First-principles data

Fm-3m ErAs(100) on Fm-3m TaN(100), fit 2 | r2SCAN+rVV10 | work of separation W_sep: 1.40 J m-2 | shortest interatomic distance across the interface: 2.40 Å | contact potential difference: 0.999 eV
Bi₄P₆Se₁₈ (space group P1̄, no. 2), chlorine atom occupying a selenium lattice site, 2i site at (0.17, 0.78, 0.3), under the growth conditions most favorable for the defect | r2SCAN+rVV10 with HSE06 band edges | formation energy with the Fermi level at midgap: 0.48 eV
CuScTe₂ (space group P4̄2₁m, no. 113) | GW (G₀W₀@r2SCAN) | theoretical minimum direct band gap: 1.020 eV
CaAs₂ (space group P2₁/m, no. 11) | r2SCAN + SOC (remark: The undoped crystal's own electrons and holes change the coefficient by 10 μV/K or more up to 10¹⁹ per cm³ at 300 K, up to 10¹⁹ at 600 K and up to 10²⁰ at 900 K, and the second set's often at heavier doping and lower temperature too. Those values, of which some even have their sign reversed, hang on the overlap, and on giving electrons and holes the same relaxation time. r2SCAN can close a real gap) | undoped electrical conductivity over relaxation time along the third principal axis at 600 K: 2.3 ×10¹⁸ per Ω m s | undoped electrical conductivity over relaxation time along the third principal axis at 900 K: 4.3 ×10¹⁸ per Ω m s
BaNa₃Si₃ (space group P6₃/m, no. 176) | DFT (r2SCAN) | formation energy per atom: -0.2 eV atom⁻¹
Cu₇HfMo₃O₂₀C (space group P1, no. 1) | hybrid DFT (HSE06) | theoretical smallest direct gap: 2.73 eV | D_calc: 4.73 g cm⁻³ | decomposition energy ΔE_d (compound minus competing phases): 104 meV per atom
Ni₂LaP₂ (space group I4/mmm, no. 139), pressurized to 6 GPa | DFT (PBEsol) | lowest zone-center optical phonon frequency (negative if imaginary): 111.1 1/cm
K4AgCl5 (space group I4), (110) surface, 13.5 Å film | DFT (PBEsol) | surface electron affinity: 1.7 eV